DFT results

Crystal  Symmetry  Case  Functional  Remark  Result
monoclinic TcBr<sub>3</sub>Cl  No. 9  -  r2SCAN+rVV10 shifted to the HSE06 gap  -  n (λ = 589 nm, E at 48° to a) 2.55; 589 nm refractive index along an indicatrix axis inclined at 6° to b 2.59; refractive index n for 589 nm light polarised at 15° to the c axis 2.67
tetragonal ordered Zr<sub>0.5</sub>Ti<sub>0.5</sub>N  No. 141  -  HSE  -  calculated VBM–CBM gap 0.00 eV
monoclinic Co<sub>2</sub>VSc<sub>2</sub>  No. 15  -  r2SCAN + SOC  -  orbital magnetic moment of vanadium with spins along the b axis -0.010 Bohr magnetons
triclinic C<sub>3</sub>H<sub>5</sub>N<sub>9</sub>  No. 2  at 3 GPa  HSE06+D3  -  calculated minimum direct band gap 4.470 eV
monoclinic Ca<sub>2</sub>AsPO<sub>7</sub>  No. 8  -  r²SCAN  signs depend on the cell's orientation  piezoelectric strain constant d31 -0.8 pC/N; piezoelectric strain constant d32 0.7 pC/N; piezoelectric strain constant d33 -1.6 pC/N; piezoelectric strain constant d35 0.1 pC/N
orthorhombic CoFeCrGe  No. 44  -  r²SCAN  -  bulk elastic modulus 168 GPa
(010)-oriented orthorhombic V<sub>5</sub>Nb<sub>3</sub> surface  No. 65  11.1 Å film  r²SCAN  -  electron work function 4.77 eV
monoclinic NbCoCa<sub>2</sub>O<sub>6</sub>  No. 14  -  r2SCAN+U  -  nearest-neighbour bond length d(Co–O) 1.91 angstrom; nearest-neighbour bond length d(Nb–O) 1.97 angstrom; nearest-neighbour bond length d(Ca–O) 2.35 angstrom
monoclinic Al<sub>2</sub>Sr<sub>3</sub>Si<sub>4</sub>  No. 12  -  r²SCAN  -  V<sub>zz</sub>(Al) 1.77 ×10²¹ V/m²; η<sub>Q</sub>(Al) 0.86; magnitude of e²qQ/h at the Al site 6.29 MHz; position of the highest-frequency peak in the aluminum NQR spectrum 1.70 MHz
C<sub>0.61</sub>H<sub>0.39</sub> glass (ρ = 1.731 g/cm³)  -  -  r2SCAN+rVV10  a learned potential made the glass  Young modulus 96.949 GPa; average coordination number Z 3.266; avg. bond length 1.440 angstrom; formation energy 0.162 eV/atom; pressure 4.032 GPa
cubic MgTl<sub>4</sub>Cl<sub>6</sub>  No. 229  -  r2SCAN+rVV10  -  ΔH<sub>f</sub> -1.41 eV/atom
In<sub>0.125</sub>Al<sub>0.875</sub>As–In<sub>0.5625</sub>Ga<sub>0.4375</sub>P heterointerface, coherently strained to (110)-oriented GaAs  -  -  HSE06 + SOC  -  E<sub>c</sub>(In<sub>0.5625</sub>Ga<sub>0.4375</sub>P) - E<sub>c</sub>(In<sub>0.125</sub>Al<sub>0.875</sub>As) -0.003 eV; E<sub>v</sub>(In<sub>0.125</sub>Al<sub>0.875</sub>As) - E<sub>v</sub>(In<sub>0.5625</sub>Ga<sub>0.4375</sub>P) 0.041 eV; calculated bandgap of In<sub>0.125</sub>Al<sub>0.875</sub>As 1.813 eV; calculated bandgap of In<sub>0.5625</sub>Ga<sub>0.4375</sub>P 1.851 eV
ZrNi in contact with InAlAs<sub>2</sub> (001)  -  -  r2SCAN with HSE06 band edges  this method failed its lab check  barrier height Φ<sub>Bn</sub> 0.39 eV; barrier height Φ<sub>Bp</sub> 0.98 eV
orthorhombic Ce<sub>2</sub>NCl<sub>3</sub>  No. 72  -  r2SCAN+U  -  per-atom electron population of the occupied Cl(3p) states 5.4; barycentre of the filled part of the Cl 3p band referenced to the valence band edge E<sub>v</sub> -4.28 eV
(001)-oriented monoclinic ordered GeSe<sub>0.25</sub>S<sub>0.75</sub> surface  No. 6  terminated by S over Ge, Ge and Se, from the bulk band edges  HSE  -  surface ionisation energy 5.27 eV
triclinic MnTlGe<sub>2</sub>Br<sub>8</sub>  No. 2  -  r2SCAN+U+rVV10  -  nearest-neighbour bond length d(Ge–Br) 2.42 angstrom; nearest-neighbour bond length d(Mn–Br) 2.45 angstrom; nearest-neighbour bond length d(Tl–Br) 3.42 angstrom
Ti4AlSnC2  P-6m2  -  r²SCAN  -  imaginary part of the dielectric constant due to interband transitions at 3 eV 16; imaginary part of the dielectric constant due to interband transitions at 5 eV 11
triclinic C<sub>12</sub>H<sub>7</sub>Br<sub>3</sub>O  No. 2  -  r2SCAN+rVV10  -  nearest-neighbour bond length d(C–H) 1.08 angstrom; nearest-neighbour bond length d(C–O) 1.36 angstrom; C–C nearest-neighbor distance 1.39 angstrom; nearest-neighbour bond length d(C–Br) 1.89 angstrom
Ba2MgAu6Si  R-3m  -  r²SCAN  -  average volume of barium atoms by Bader partitioning 28.3 Å³; average volume of magnesium atoms by Bader partitioning 6.2 Å³; average volume of gold atoms by Bader partitioning 28.4 Å³; average volume of silicon atoms by Bader partitioning 11.5 Å³
cubic copper(I) phosphate  No. 215  n-type carriers  r2SCAN + SOC  The undoped crystal's own electrons and holes change the coefficient by 10 μV/K or more up to 10²⁰ per cm³ at 300 K, up to 10²⁰ at 600 K and up to 10²⁰ at 900 K, and the second set's often at heavier doping and lower temperature too. Those values, of which some even have their sign reversed, hang on the overlap, and on giving electrons and holes the same relaxation time. r2SCAN can close a real gap. HSE06 gives these bands a gap of 1.15 eV  maximum PF/τ at room temperature 1.3 ×10¹⁰ W/(m K² s); maximum PF/τ at 600 K 4.4 ×10¹⁰ W/(m K² s); maximum PF/τ at 900 K 8.6 ×10¹⁰ W/(m K² s)
orthorhombic PdNi<sub>5</sub>Fe<sub>6</sub>  No. 65  -  r²SCAN  -  ΔH<sub>f</sub> -0.09 eV/atom
monoclinic RbHB<sub>2</sub>P<sub>2</sub>O<sub>9</sub>  No. 14  -  HSE  -  calculated VBM–CBM gap 7.78 eV
orthorhombic WLu<sub>2</sub>O<sub>6</sub>  No. 19  nitrogen on the oxygen site (N<sub>O</sub>), site 4a at 0.18 0.64 0.82, in the growth that favours it most  r2SCAN with HSE06 band edges  further charges may be stable  ΔH<sub>f</sub> (E<sub>F</sub> = E<sub>VBM</sub> + E<sub>g</sub>/2) 2.20 eV
F-43m CdSe(110) on R-3m CuAlO2(01-12)  -  -  r2SCAN+rVV10 with HSE06 band edges  -  E<sub>v</sub>(CdSe) - E<sub>v</sub>(CuAlO<sub>2</sub>) 0.34 eV; E<sub>c</sub>(CdSe) - E<sub>c</sub>(CuAlO<sub>2</sub>) -1.77 eV
La2Pt3CuGe4  P-4m2  -  r²SCAN  -  ΔH<sub>f</sub> -0.94 eV/atom
SrMg2P2  P-3m1  -  r²SCAN  -  phonon free energy at 50 K 41 meV per atom; phonon free energy at 100 K 38 meV per atom; phonon free energy at 200 K 25 meV per atom; phonon free energy at 298 K 2 meV per atom; phonon free energy at 600 K -111 meV per atom; phonon free energy at 1000 K -320 meV per atom
orthorhombic ordered Cs<sub>0.5</sub>Rb<sub>0.5</sub>S  No. 44  -  GGA-PBEsol  -  modulus of rigidity (Hill average) 4.66 GPa; Young's modulus (Voigt–Reuss–Hill average) 12.63 GPa; Poisson's ratio (Voigt–Reuss–Hill average) 0.356
FeYF<sub>6</sub>  -  cobalt on the iron site (Co<sub>Fe</sub>) in a sheet, 25% Co  r2SCAN+rVV10  -  EA 7.29 eV
SrGeSe2  Pmn21  -  r2SCAN+rVV10  -  n-type DOS effective mass 1.9 m₀; CB effective density of states at room temperature 6.7e+19 cm^-3; energy separation to the next conduction band 0.14 eV; m<sub>h</sub> 0.72 m₀; density-of-states mass m<sub>d</sub>* for holes 2.2 m₀; 300 K effective density of valence-band states N<sub>V</sub> 8.3e+19 cm^-3
tetragonal Ga<sub>2</sub>InY  No. 123  -  r²SCAN  -  Y 4d PDOS at E<sub>F</sub> (states/eV/Y atom) 0.44; In 5s PDOS at E<sub>F</sub> (states/eV/In atom) 0.071; In 5p PDOS at E<sub>F</sub> (states/eV/In atom) 0.21; Ga 4s PDOS at E<sub>F</sub> (states/eV/Ga atom) 0.097; Ga 4p PDOS at E<sub>F</sub> (states/eV/Ga atom) 0.25
orthorhombic ordered Mg<sub>0.5</sub>Zn<sub>0.5</sub>S  No. 33  temperature: 300  r2SCAN+rVV10  -  r2SCAN Boltzmann-transport lattice thermal conductivity κ<sub>l</sub> along the best-conducting direction at room temperature 13.45 W m⁻¹ K⁻¹; lattice contribution to the thermal conductivity at room temperature (directional average, single isotope per element, r2SCAN + BTE) 13.10 W m⁻¹ K⁻¹; 4ph scattering rate Γ<sub>4ph</sub> normalised by the total rate for heat-carrying modes at room temperature (BTE with r2SCAN force constants) 9.3 %; phonon MFP at 50% of cumulative κ<sub>L</sub> at room temperature from the Boltzmann transport equation with r2SCAN 180.1 nm; lattice contribution to the thermal conductivity along a at room temperature (Boltzmann transport, r2SCAN functional) 12.09 W m⁻¹ K⁻¹; BTE-calculated b-direction phonon thermal conductivity κ<sub>ph</sub> at room temperature in r2SCAN 12.56 W m⁻¹ K⁻¹
In3GaAlAs5  Cm  -  PET-OMat-S+D3(BJ) (machine-learned potential)  -  lowest optical-branch frequency at the BZ center (negative for an imaginary mode) 42.46 cm⁻¹